Compound & Space group & Method & Formation energy [eV/atom] \\
\hline
Be(OH)F & Pmn2$_1$ & HSE & -2.32 \\
Li$_3$BrF$_2$ & I4/mmm & r²SCAN & -2.65 \\
Cs$_4$ThO$_4$ & I4/mmm & r²SCAN & -2.06 \\
BiNbO$_4$ & P$\bar{1}$ & r²SCAN & -2.30 \\